{"compound": "CoTe", "space_group": "P63/mmc, No. 194", "method": "PET-OMat-S (machine-learned potential)", "unit-cell volume [Å³]": 69.97, "number of formula units Z": 2, "volume per atom [Å³]": 17.49}
{"compound": "BCs2KP2", "space_group": "C2/m, No. 12", "method": "r2SCAN+rVV10", "unit-cell volume (Z = 4) [Å³]": 829.9}
{"compound": "In9La11Ni4", "space_group": "Cmmm, No. 65", "method": "MACE-MPA-0 (machine-learned potential)", "unit-cell volume (Z = 2) [Å³]": 1310}
{"compound": "GdN2Y", "space_group": "P4/mmm, No. 123", "method": "SevenNet-0 (machine-learned potential)", "unit-cell volume [Å³]": 60.95, "number of atoms in the cell": 4}
{"compound": "HfSi3Ti2", "space_group": "P-1, No. 2", "method": "DFT (PBEsol)", "unit-cell volume (Z = 2) [Å³]": 183.4, "volume per atom [Å³]": 15.28}
{"compound": "Ag2LaMg", "space_group": "Fm-3m, No. 225", "method": "PET-MAD-S 1.6 (machine-learned potential)", "unit-cell volume (Z = 4) [Å³]": 377.0}
{"compound": "Cs2Ge2O3", "space_group": "R-3m", "method": "r2SCAN0", "unit-cell volume (hexagonal axes) [Å³]": 489.1, "number of atoms in the cell": 21}
{"compound": "MgNiPtZn", "space_group": "I-4m2, No. 119", "method": "PET-OMat-S (machine-learned potential)", "unit-cell volume (Z = 2) [Å³]": 112.8}
{"compound": "In2AlAs2Sb", "space_group": "P3m1", "method": "DFT-LDA", "unit-cell volume [Å³]": 166.8, "number of formula units Z": 1, "volume per atom [Å³]": 27.80}
{"compound": "Al8CoMg2", "space_group": "P4/mmm, No. 123", "method": "r2SCAN meta-GGA", "unit-cell volume [Å³]": 180.9, "number of atoms in the cell": 11, "volume per atom [Å³]": 16.45}
{"compound": "B2O6SnTi", "space_group": "R-3, No. 148", "method": "r2SCAN meta-GGA", "unit-cell volume (hexagonal axes) [Å³]": 333.9, "number of formula units Z": 3}
{"compound": "CoRu2Si", "space_group": "F-43m, No. 216", "method": "optPBE-vdW", "unit-cell volume (Z = 4) [Å³]": 209.0, "volume per atom [Å³]": 13.06}
{"compound": "Mo2Cr21C6", "space_group": "Fm-3m", "method": "DFT (PBE)", "unit-cell volume (116 atoms) [Å³]": 1199, "volume per atom [Å³]": 10.34}
{"compound": "BaF6Si", "space_group": "R-3m, No. 166", "method": "MS0", "unit-cell volume (hexagonal axes, 24 atoms) [Å³]": 316.2, "volume per atom [Å³]": 13.18}
{"compound": "B2FeOsW", "space_group": "Pnnm, No. 58", "method": "DFT (PBE)", "unit-cell volume [Å³]": 207.6, "number of formula units Z": 4, "volume per atom [Å³]": 10.38}
{"compound": "PtTi2Zr", "space_group": "Ama2, No. 40", "method": "DFT (PBEsol)", "unit-cell volume (Z = 4) [Å³]": 269.7}